- rhombohedral MoBe2KF8 (No. 148): r2SCAN+U N_v at 300 K 9.6e+20 per cm³, splitting between the top valence band and the next same-spin band 0.19 eV, depth of the opposite-spin valence-band top below the VBM 1.79 eV
- monoclinic Cr2MnK3S6 (No. 12): r2SCAN meta-GGA N_v at 300 K 1.6e+20 per cm³, splitting between the top valence band and the next same-spin band 0.68 eV, depth of the opposite-spin valence-band top below the VBM 0.87 eV